First-principles data

[r2SCANh] Nb2Ba2TeO10 [Pbca, no. 61]: volume of the conventional unit cell = 898.2 Å³, number of atoms in the cell = 60
[r2SCAN meta-GGA] tetragonal PbTiO3 [P4mm]: volume of the conventional unit cell = 65.17 Å³, number of formula units Z = 1, volume per atom = 13.03 Å³
[PBE+U] Zn3BeS4 [P-43m, no. 215]: volume of the conventional unit cell (8 atoms) = 149.6 Å³
[HSE06 hybrid DFT] cubic TiBaO3: volume of the conventional unit cell = 62.90 Å³, number of formula units Z = 1
[r2SCAN meta-GGA] VTiB2 [P21/m, no. 11]: volume of the conventional unit cell = 77.84 Å³, number of formula units Z = 2
[r2SCAN meta-GGA] ZnSrGeSe4 [Ama2, no. 40]: volume of the conventional unit cell = 761.7 Å³, number of formula units Z = 4, volume per atom = 27.20 Å³
[r2SCAN+rVV10] Ag2TcCl6 [P-31m]: volume of the conventional unit cell (Z = 1) = 201.1 Å³
[r2SCAN+rVV10] MgLi3F2 [R-3m, no. 166]: volume of the conventional unit cell (hexagonal axes, Z = 6) = 455.4 Å³
[PET-OMat-S (machine-learned potential)] AlGa6N3As4 [R3m, no. 160]: volume of the conventional unit cell (hexagonal axes, 42 atoms) = 764.7 Å³
[PET-OMat-S (machine-learned potential)] Y2Se2S [P-1, no. 2]: volume of the conventional unit cell (Z = 2) = 280.4 Å³
[DFT (PBEsol)] Hf3Pd2 [I4/mmm]: volume of the conventional unit cell (Z = 2) = 185.6 Å³, volume per atom = 18.56 Å³
[r2SCAN+SOC] Au3O [P-31m, no. 162]: volume of the conventional unit cell (8 atoms) = 125.2 Å³
[HSEsol] Cu9Al27As17NSe18 [Pmm2]: volume of the conventional unit cell (72 atoms) = 1542 Å³
[MACE-MPA-0 (machine-learned potential)] orthorhombic-I HfO2 [Pbca, no. 61]: volume of the conventional unit cell = 281.8 Å³, number of atoms in the cell = 24
[SevenNet-0 (machine-learned potential)] BiInY2O7 [Ama2, no. 40]: volume of the conventional unit cell = 616.1 Å³, number of formula units Z = 4
[HSE06 hybrid DFT] Zn2NiSr [R3m, no. 160]: volume of the conventional unit cell (hexagonal axes, 12 atoms) = 258.2 Å³
[revPBE] PrAlO3 [R-3c]: volume of the conventional unit cell (hexagonal axes, Z = 6) = 336.9 Å³
[HSE06 hybrid DFT] Sc3BiO7 [Cmcm, no. 63]: volume of the conventional unit cell = 524.5 Å³, number of formula units Z = 4
[r2SCAN meta-GGA] Zn4PtSc [Pmma, no. 51]: volume of the conventional unit cell = 196.8 Å³, number of atoms in the cell = 12
[DFT-LDA] SnSc [Cmcm, no. 63]: volume of the conventional unit cell (8 atoms) = 177.9 Å³
[HSE06 hybrid DFT] CoMnRhTi3 [I4/mmm, no. 139] (remark: doubtful): volume of the conventional unit cell = 328.6 Å³, number of formula units Z = 4, volume per atom = 13.69 Å³
[HSE06 hybrid DFT] GaMg2NaO4 [I-42m, no. 121]: volume of the conventional unit cell = 198.0 Å³, number of atoms in the cell = 16
[r2SCAN meta-GGA] ZrTiAg [P4/nmm]: volume of the conventional unit cell = 114.3 Å³, number of atoms in the cell = 6
[PET-OMat-S (machine-learned potential)] Ga3AlIn4N2As6 [Cm, no. 8]: volume of the conventional unit cell = 725.4 Å³, number of formula units Z = 2
[r2SCAN meta-GGA] VTiP2 [P-3m1, no. 164]: volume of the conventional unit cell (Z = 1) = 60.48 Å³
[r2SCAN meta-GGA] PtIr2Ni [P4mm, no. 99]: volume of the conventional unit cell = 54.48 Å³, number of formula units Z = 1
[r2SCAN meta-GGA] Ga2MgSe2Te2 [C2, no. 5]: volume of the conventional unit cell (Z = 2) = 407.6 Å³, volume per atom = 29.11 Å³
[r2SCAN+U] MoCrO3 [R-3, no. 148]: volume of the conventional unit cell (hexagonal axes) = 324.3 Å³, number of formula units Z = 6
[r2SCAN meta-GGA] Mo2Fe4O13 [P-1, no. 2]: volume of the conventional unit cell (Z = 1) = 247.4 Å³
[DFT (PBEsol)] AcGaGe [Imma]: volume of the conventional unit cell (Z = 4) = 298.3 Å³
[MACE-MPA-0 (machine-learned potential)] Ni5Cr [P4/mmm, no. 123]: volume of the conventional unit cell = 65.79 Å³, number of formula units Z = 1
[r2SCAN+rVV10] Hf2TeO6 [P21/c]: volume of the conventional unit cell (Z = 4) = 446.4 Å³